Calculated properties

* 3R-copper aluminum oxide: MACE-MPA-0 (machine-learned potential) conventional cell volume (hexagonal axes, 12 atoms) 123.8 Å³
* tetragonal Ir2PdY3 [P4/mmm, #123]: DFT (LDA) volume of the conventional unit cell 116.2 Å³, number of formula units Z 1, volume per atom 19.36 Å³
* Sr3Mg2O5 [Immm]: DFT-r2SCAN cell volume V (Z = 2) 292.2 Å³, volume per atom 14.61 Å³
* cubic Br6GeSr [Fm-3m, #225]: SOGGA cell volume V 1298 Å³, number of formula units Z 4
* monoclinic Ba4Nb2O9 [P2/c, #13]: MS2 cell volume (Z = 2) 513.3 Å³
* CsZn4P3 [P4/mmm]: WC volume of the conventional unit cell 165.6 Å³, number of atoms in the cell 8, volume per atom 20.70 Å³
* Heusler AuCuZn2 [Fm-3m, #225]: DFT-r2SCAN unit cell volume 226.4 Å³, number of atoms in the cell 16
* CuIn3Te5 [C2]: r2SCAN+rVV10 unit cell volume (Z = 4) 1188 Å³